formula & space group & method & remark & static permittivity \\
\hline
α-YSF & #129 & DFT (r2SCAN) & - & 15.5 \\
Mo$_4$GaTe$_4$Se$_4$ & #216 & r²SCAN and PBEsol+U & - & 14.9 \\
hexagonal In$_2$ZnS$_4$ & #164 & r²SCAN and r²SCAN+rVV10 & - & 10.5 \\
CuAgAl2Br8 & C2 & DFT-PBEsol & doubtful: it relaxed to a cell whose proportions differ from the given one's by over 8% & 5.1 \\